Calculated properties

## tetragonal ReCs3O4(100) surface (space group I-42m, No. 121), 6.7 Å thick film
DFT-HSE06 results
computed direct band gap: 2.166 eV

## CrSnO4 (space group P213)
DFT-PBEsol results
computed direct band gap: 1.845 eV